First-principles data

[SCAN] Y6AlSn [P4/mmm]: N(E) within ~0.2 eV of E_F = 1.292 states/eV per atom
[BEEF-vdW] Zr₄GeC₂As [P6̄m2]: N(E) within ~0.2 eV of E_F = 0.378 states/eV per atom
[PBEsol+SOC] MnCu5As [P4/mmm]: N(E) within ~0.2 eV of E_F = 0.541 states/eV per atom, maximum local spin moment = 3.713 μ_B, maximum on-site orbital magnetic moment (absolute value) = 0.006 μ_B
[AM05] LaCu₂Zn₂ [I4/mmm], +1% (110) biaxial strain: N(E) within ~0.2 eV of E_F = 0.645 states/eV per atom, strain energy = 0.592 meV per atom, average of the two in-plane principal stresses (tension taken as positive) = 0.505 GPa
[PBEsol] aluminium monotelluride [Fm3̄m], uniaxial [001] strain of +1.5%: N(E) within ~0.2 eV of E_F = 0.438 states/eV per atom, Fermi-surface average of v_F = 9.870 10⁵ m/s, strain energy = 1.442 meV per atom, σ_uniaxial (tensile > 0) = 1.449 GPa
[r2SCAN+D3(BJ)-ATM] Sc2AsS [R-3m]: N(E) within ~0.2 eV of E_F = 0.369 states/eV per atom, Fermi-surface average of v_F = 6.310 10⁵ m/s
[LAK] CrB-type vanadium monoboride [Cmcm], uniaxial [010] strain of -2.4%: N(E) within ~0.2 eV of E_F = 0.279 states/eV per atom, Fermi-surface average of v_F = 3.973 10⁵ m/s, strain energy = 11.61 meV per atom, σ_uniaxial (tensile > 0) = -16.76 GPa
[HSE06] NiGeSe₂ [P4/nmm]: N(E) within ~0.2 eV of E_F = 0.115 states/eV per atom
[HSE06] Ga₃As₂Se [P3̄m1]: N(E) within ~0.2 eV of E_F = 0.246 states/eV per atom
[PBEsol] CaPtGe [Imm2], at 3 GPa: N(E) within ~0.2 eV of E_F = 0.359 states/eV per atom
[rVV10] Mg₂Cu₃S₄Te [R3m], uniaxial [0001] strain of -3%: N(E) within ~0.2 eV of E_F = 0.724 states/eV per atom
[HSE06] CoPtCu₂ [P4mm]: N(E) within ~0.2 eV of E_F = 0.326 states/eV per atom, DOS spin polarization near E_F = -29.84 %, maximum local spin moment = 2.280 μ_B
[LDA] Mo4Al3 [P6/mmm]: N(E) within ~0.2 eV of E_F = 0.538 states/eV per atom
[PBEsol+D3] Cd₂B [P3̄m1]: N(E) within ~0.2 eV of E_F = 0.318 states/eV per atom
[PBEsol] K2NiF4-type Sr₂MoO₄, strained +1.2% in shear between [110] and [001]: N(E) within ~0.2 eV of E_F = 0.359 states/eV per atom, strain energy = 0.377 meV per atom, τ = 0.729 GPa
[revTPSS] Y₂Ni₂Te [P6̄m2], +2% biaxial strain in (0001), no Poisson relaxation: N(E) within ~0.2 eV of E_F = 1.177 states/eV per atom
[r2SCAN] Ta₄WMn₅(101) surface [P4/mmm], 11.8 Å thick: N(E) within ~0.2 eV of E_F = 0.562 states/eV per atom
[TASK] D03 triiron aluminide, -1% (001) biaxial strain: N(E) within ~0.2 eV of E_F = 0.732 states/eV per atom, Fermi-surface average of v_F = 3.631 10⁵ m/s, DOS spin polarization near E_F = -61.56 %, maximum local spin moment = 2.761 μ_B [measured: unstrained Fe3Al (D03, Fm-3m): ordered moment = 1.46 μB (for Fe, 298 K, A site, neutron diffraction)]
[GFN1-xTB (tight binding)] GeSi₆C [R3m], under an applied pressure of 15 GPa: N(E) within ~0.2 eV of E_F = 0.081 states/eV per atom
[r2SCAN] Si₅C [I4̄m2]: N(E) within ~0.2 eV of E_F = 0.033 states/eV per atom
[LAK] L21 HfNi₂Sn: N(E) within ~0.2 eV of E_F = 0.497 states/eV per atom, Fermi-surface average of v_F = 4.068 10⁵ m/s
[vdW-DF-cx] YGe₃ [Cmcm], under an applied pressure of 4 GPa: N(E) within ~0.2 eV of E_F = 0.301 states/eV per atom
[r2SCAN-L] MgRhNiIn [F4̄3m]: N(E) within ~0.2 eV of E_F = 0.560 states/eV per atom, Fermi-surface average of v_F = 4.466 10⁵ m/s
[PBEsol] MgHf₂Pt₄Zn [R3̄m]: N(E) within ~0.2 eV of E_F = 0.489 states/eV per atom